Formula & Symmetry & Theory & net spin moment [Bohr magnetons per atom] \\
\hline
Na3InO2F2 & R-3m & DFT-r2SCAN & 0.00 \\
BaPt2In2 & I4/mmm & DFT-r2SCAN & 0.00 \\
InAlS2 & I4/mcm & rev-vdW-DF2 & 0.00 \\
Sr2CuO3 & Pmmm & DFT-r2SCAN & 0.00 \\
NaLiAg2O2 & Ibam & DFT-r2SCAN & 0.00 \\
YAgPo2 & P3m1 & DFT-HSE06 & 0.00 \\
Hf2ZrN & P63/mmc & DFT-r2SCAN & 0.00 \\
TiIn3N4 & Pm-3m & DFT-PBEsol & 0.11 \\
SrCaIrO4 & I4mm & DFT-PBE & 0.09 \\
CNCl & Pmmn & revPBE+D3 & 0.00 \\
HfIrSb & P-62m & rev-vdW-DF2 & 0.00 \\
MgMnO3 & R3c & DFT-r2SCAN & 0.60 \\